First-principles data

| Crystal | Symmetry | Case | Theory | Result |
|---|---|---|---|---|
| K5CuSb2 | R-3m, #166 | electron transport | r2SCAN with spin–orbit coupling | 900 K Seebeck coefficient when doped to 1e+18 carriers per cubic centimeter -583 μV/K; 900 K Seebeck coefficient when doped to 1e+19 carriers per cubic centimeter -392 μV/K; 900 K Seebeck coefficient when doped to 1e+20 carriers per cubic centimeter -236 μV/K; 900 K Seebeck coefficient when doped to 1e+21 carriers per cubic centimeter -103 μV/K |
| terbium iron garnet (Tb3Fe5O12) | - | - | r2SCAN+D4 | incompressibility 173 GPa |
| RbMo3S3 | P63/m | - | r²SCAN | imaginary part of the interband dielectric function at 3 eV 14; imaginary part of the interband dielectric function at 5 eV 7.6 |
| Li4HF3 | Pm-3m, #221 | under uniaxial strain of +0.75% in the [111] direction | PBEsol | calculated direct gap Eg,dir 6.800 eV |